First-principles data

Crystal	Space group	Functional	Unit cell volume (Z = 4) [Å³]
B4Fe3Mo	Cm, no. 8	DFT (r2SCAN)	284.9